Simulation summary

According to DFT (r2SCAN), Er2Ge2O7 (P41212) has a valence-band hole effective mass within the ab plane of 28 m0 and a hole effective mass along c of 7.0 m0.
According to r²SCAN+rVV10, 8H-CdI2 (#156) has a valence-band hole effective mass within the ab plane of 1.0 m0 and a hole effective mass along c of 3.4 m0.
According to r²SCAN+U, Ni3(PO4)2 (P-1) has a hole effective mass at 16° from the normal to the ab plane of 2.5 m0, a mh* (15° from b) of 4.6 m0 and a hole effective mass at 18° from the normal to the bc plane of 9.1 m0.
At the DFT (r2SCAN) level, CaBiO2Br (P21/m) shows a mh* (6° from c) of 1.3 m0, a hole effective mass along the b axis of 1.8 m0 and a hole effective mass at 6° from the normal to the bc plane of 1.8 m0.
According to DFT (r2SCAN), Tl2TiBr2F4 (#139) has a valence-band hole effective mass within the ab plane of 0.50 m0 and a hole effective mass along c of 7.9 m0.
At the DFT (r2SCAN) level, Rb2HgAcF8 (#2) shows a hole effective mass at 15° from the normal to the ab plane of 18 m0 and a hole effective mass at 16° from the normal to the bc plane of 38 m0.
At the DFT (r2SCAN) level, NaEuP2O7 (P21/c) shows a hole effective mass along the a axis of 1.9 m0 and a hole effective mass perpendicular to the ab plane of 35 m0.
At the r²SCAN+U level, Li3TiV2O6 (#2) shows a mh* at 10° from [110] of 6.8 m0, a mh* at 13° from [10−1] of 12 m0 and a mh* at 24° from [1−11] of 15 m0.
According to DFT (r2SCAN), melilite-type Pr2Be2SiO7 has a valence-band hole effective mass within the ab plane of 6.9 m0 and a hole effective mass along c of 6.9 m0.
According to r²SCAN+rVV10, KBiCu2Cl6 (R-3) has a valence-band hole effective mass within the ab plane of 13 m0.
At the r²SCAN+rVV10 level, RbGdCl4 (P-1) shows an effective hole mass at 11 degrees from the direction perpendicular to the a–c plane of 2.2 m0, a hole effective mass mh* at 17° from [100] of 4.5 m0 and a hole effective mass at 15° from the normal to the ab plane of 13 m0.
According to r²SCAN+rVV10, Tl2AgCuI4 (#121) has a valence-band hole effective mass within the ab plane of 6.9 m0 and a hole effective mass along c of 2.4 m0.
According to DFT (r2SCAN), K3GaF6 (#14) has a hole effective mass along the b axis of 30 m0 and a mh* (15° from c) of 48 m0.
At the DFT (r2SCAN) level, Cs2PbO3 (#63) shows a hole effective mass along c of 2.8 m0, a hole effective mass along the b axis of 23 m0 and a hole effective mass along the a axis of 24 m0.
At the r²SCAN+rVV10 level, BaSrMnS3 (#63) shows a hole effective mass along c of 1.5 m0, a hole effective mass along the b axis of 4.8 m0 and a hole effective mass along the a axis of 28 m0.
At the DFT (r2SCAN) level, KBaPdF6 (#8) shows a hole effective mass along the b axis of 12 m0.
At the r²SCAN+rVV10 level, RaRuCl6 (#15) shows a hole effective mass along c of 2.5 m0 and a hole effective mass along the b axis of 4.8 m0.
According to r²SCAN+rVV10, TlSeS2 (#1) has a hole effective mass at 7° from the normal to the ab plane of 0.62 m0, a hole effective mass mh* at 15° from [100] of 1.1 m0 and a mh* (7° from b) of 2.2 m0.
According to r²SCAN+rVV10, Rb2MnSnS4 (#82) has a valence-band hole effective mass within the ab plane of 16 m0 and a hole effective mass along c of 8.6 m0.
At the DFT (r2SCAN) level, Zr2ON2 (#1) shows a mh* at 3° from [110] of 1.5 m0, a mh* at 2° from [011] of 1.9 m0 and a mh* at 3° from [101] of 7.1 m0.
According to r²SCAN+rVV10, CdAlAsSe (#160) has a valence-band hole effective mass within the ab plane of 0.41 m0 and a hole effective mass along c of 1.4 m0.
According to r²SCAN+rVV10, C3H5N7O7 (#7) has a mh* (6° from c) of 10 m0, a hole effective mass along the b axis of 22 m0 and a hole effective mass at 6° from the normal to the bc plane of 25 m0.
At the r²SCAN+U level, Fe3O2F4 (#65) shows a hole effective mass along c of 3.5 m0.
At the r²SCAN+U level, RaLaCoIrO6 (#1) shows a mh* at 5° from [11−1] of 3.3 m0, a mh* at 5° from [111] of 7.6 m0 and a mh* at 18° from [1−10] of 27 m0.